Q: What does HSE06 give for Ac2O2Te [I4/mmm]?
A: The computed band gap is 2.94 eV.